formula, space group, theory, result
NbIrPb, F-43m, GGA-PBEsol, lowest optical phonon at the zone centre (negative if imaginary) 158.2 cm⁻¹; mean linear thermal expansion coefficient at 300 K 6.575 10⁻⁶/K; mean Grüneisen parameter at 300 K 1.778; heat capacity at constant pressure at 300 K 72.24 J/(mol K); entropy at 298.15 K 109.59 J/(mol K)
monoclinic Co2Ni8Pt, C2/m, PBEsol+DMFT, electronic heat capacity coefficient γ 211.2 mJ/(mol K²)